[r2SCAN meta-GGA] LiRh2P2 in I4/mmm: unit-cell volume (Z = 2) = 146.2 Å³, volume per atom = 14.62 Å³
[vdW-DF-cx] Ta2Te3 in C2/m: cell volume (Z = 4) = 512.6 Å³
[r²SCAN+rVV10] TlGaO2(OH)2 in Cm: unit cell volume (Z = 2) = 166.2 Å³
[DFT-LDA] Ag2O in P4_2/mnm: volume of the conventional unit cell = 87.64 Å³, number of atoms in the cell = 6
[HSE06 hybrid DFT] MgHgS2 in I-42d: unit cell volume = 387.5 Å³, number of formula units Z = 4, volume per atom = 24.22 Å³
[PBE+D3] As3Se4I in R3m: conventional cell volume (hexagonal axes) = 584.9 Å³, number of atoms in the cell = 24
[DFT (PBE)] SrPbBi4O8 in Amm2: volume of the unit cell (Z = 2) = 482.9 Å³, volume per atom = 17.25 Å³
[r2SCAN meta-GGA] Ti6PtZn5 in Cmmm: volume of the unit cell (24 atoms) = 369.1 Å³
[vdW-DF3-opt2] NaCl-type InSe: conventional cell volume = 201.4 Å³, number of atoms in the cell = 8
[DFT (PBEsol)] IrAl2 in P4/mmm: volume of the unit cell (Z = 1) = 50.71 Å³
[r²SCAN+U] Sr4NiSb3O12 in Im-3m: cell volume = 529.2 Å³, number of atoms in the cell = 40
[DFT (PBEsol)] LiTlO2 in I41/amd: cell volume = 190.7 Å³, number of formula units Z = 4, volume per atom = 11.92 Å³
[vdW-DF-cx] Tl2BeF4 in P3: volume of the unit cell (Z = 1) = 125.0 Å³, volume per atom = 17.85 Å³
[optB88-vdW] Ba2LaSbO6 in Fm-3m: unit cell volume (40 atoms) = 658.0 Å³
[MACE-MPA-0 (machine-learned potential)] Ba2CdBiAs in Cmc2_1: unit-cell volume = 743.6 Å³, number of atoms in the cell = 20, volume per atom = 37.18 Å³
[HSE06 hybrid DFT] HfV5 in P2/m: unit cell volume = 88.02 Å³, number of formula units Z = 1
[r²SCAN+rVV10] Ag8NiSn3Te4S8 in Cm: cell volume = 1230 Å³, number of formula units Z = 2
[r2SCAN meta-GGA] Hf2Ni3Zn2 in R-3m: unit cell volume (hexagonal axes) = 312.1 Å³, number of atoms in the cell = 21
[PET-MAD-S 1.6 (machine-learned potential)] K3AuI2 in I4/mmm: unit cell volume = 503.7 Å³, number of atoms in the cell = 12
[DFT (PBE)] Lu2In2AlGaN6 in Pm: volume of the unit cell (12 atoms) = 142.6 Å³, volume per atom = 11.88 Å³
[SevenNet-l3i5 (machine-learned potential)] Co2PtAl2 in I4/mmm: unit-cell volume = 124.3 Å³, number of atoms in the cell = 10
[r2SCAN meta-GGA] YSi5 in R-3m: cell volume (hexagonal axes) = 2198 Å³, number of atoms in the cell = 108
[PET-OMat-S (machine-learned potential)] NaHS in I4/m: unit cell volume = 423.6 Å³, number of atoms in the cell = 24
[DFT (PBEsol)] MgCaO2 in R-3m: unit cell volume (hexagonal axes) = 137.0 Å³, number of formula units Z = 3
[DFT (PBE)] NdTaFe4 in P-3m1: cell volume (Z = 2) = 180.6 Å³, volume per atom = 15.05 Å³
[r²SCAN+rVV10] TlYMgCl6 in P-31c: unit cell volume = 526.3 Å³, number of formula units Z = 2
[r2SCAN meta-GGA] GdAcV2O8 in I-4m2: unit cell volume = 361.0 Å³, number of atoms in the cell = 24, volume per atom = 15.04 Å³
[r2SCAN meta-GGA] Zn3RuSe8 in R-3: unit cell volume (hexagonal axes, Z = 3) = 722.2 Å³
[BEEF-vdW] Ge3STe2 in Cm: conventional cell volume = 334.0 Å³, number of formula units Z = 2
[DFT (PBE)] Mo5B3 in I4/mcm: cell volume = 379.2 Å³, number of formula units Z = 4, volume per atom = 11.85 Å³
[SevenNet-l3i5 (machine-learned potential)] BAlAsSb in R3m: unit-cell volume (hexagonal axes, Z = 3) = 253.8 Å³
[EAM (force field)] Ta2Ti5WMo4 in I4/mmm: cell volume = 401.5 Å³, number of atoms in the cell = 24